ordered Ga0.2In0.8As0.2Sb0.8 in R3m, no. 160 was studied in r2SCAN, where its unit-cell volume (hexagonal axes, 30 atoms) equals 983.5 Å³. CaNbS3 in Pm-3m was studied in rMS-RPBEl, where its unit-cell volume (Z = 1) equals 112.7 Å³. Within GFN1-xTB (tight binding), Mo3ReS8 in Pmm2, no. 25 (remark: doubtful: it relaxed to a cell whose proportions differ from the given one's by over 8%) is found to have a cell volume (Z = 1) of 212.9 Å³ and a volume per atom of 17.74 Å³. Within PBEsol, RuNi in P4/mmm, no. 123 is found to have a volume of the unit cell (Z = 1) of 23.83 Å³. Within PBE, Mg10Ge2Sb2Te3 in C2, no. 5 is found to have a conventional cell volume of 986.0 Å³ and a number of atoms in the cell of 34. Within PBEsol, BaPd2 in P6/mmm, no. 191 is found to have a conventional cell volume (3 atoms) of 74.72 Å³. Within revPBE+D3, zinc-blende BP is found to have a unit-cell volume of 93.12 Å³, a number of formula units Z of 4 and a volume per atom of 11.64 Å³. Within r2SCAN, LiUSiO5 in Pnma, no. 62 is found to have a cell volume (Z = 4) of 442.6 Å³. Within r2SCAN, B2 MgAg in Pm-3m is found to have a unit cell volume (2 atoms) of 36.07 Å³. Within revPBE, Tl2Te3 in Cc, no. 9 is found to have a unit-cell volume of 807.0 Å³ and a number of atoms in the cell of 20. Within MACE-MPA-0 (machine-learned potential), RuPt in P4/mmm, no. 123 is found to have a unit cell volume (Z = 1) of 29.27 Å³. CoPt2Ni in I4/mmm, no. 139 was studied in r2SCAN, where its volume of the conventional unit cell (Z = 2) equals 106.2 Å³ and its volume per atom equals 13.27 Å³. BaSrZrSnO6 in F-43m, no. 216 was studied in r2SCAN+rVV10, where its conventional cell volume equals 560.8 Å³ and its number of atoms in the cell equals 40. Within r2SCAN+rVV10, PtTeCl2 in P-1 is found to have a unit-cell volume (8 atoms) of 195.9 Å³. Within PET-MAD-S 1.6+D3(BJ) (machine-learned potential), Li2CaMgBr4Cl2 in P1 is found to have a unit cell volume of 240.9 Å³, a number of formula units Z of 1 and a volume per atom of 24.09 Å³. Within MACE-MPA-0 (machine-learned potential), Pt2Cu3Al5 in P4/mmm is found to have a unit cell volume (10 atoms) of 138.1 Å³.